Calculated properties

Q: What does DFT (r2SCAN) give for AgRhTe4 [P2/m]?
A: The magnetization M is 0.00 μB per atom.

Q: What does r²SCAN+rVV10 give for CuSO₄ (copper(II) sulfate) [P2₁/m, no. 11]?
A: The magnetization M is 0.00 μB per atom.